## Cu3V4O12 (#204)
PBEsol+DMFT at 600 K, paramagnetic results
mass enhancement by DMFT: 2.53
electronic heat capacity coefficient γ by DMFT, per formula unit: 54.1 mJ/(mol K²)
largest instantaneous local moment along one axis by DMFT: 1.49 μB
paramagnet's largest lasting local moment along one axis by DMFT: 0.52 μB
paramagnet's gap by DMFT: 0.0 eV

## Ru2O5 (C2/c)
PBEsol+DMFT at 600 K, paramagnetic results
mass enhancement by DMFT: 1.32
electronic heat capacity coefficient γ by DMFT, per formula unit: 12.2 mJ/(mol K²)
largest instantaneous local moment along one axis by DMFT: 1.71 μB
paramagnet's largest lasting local moment along one axis by DMFT: 0.35 μB
paramagnet's gap by DMFT: 0.0 eV

## Ba3MnN3 (P63/m)
PBEsol+DMFT at 600 K, paramagnetic results
mass enhancement by DMFT: 2.35
electronic heat capacity coefficient γ by DMFT, per formula unit: 27.0 mJ/(mol K²)
instantaneous local moment by DMFT: 2.05 μB
lasting local moment by DMFT: 1.21 μB
paramagnet's gap by DMFT: 0.0 eV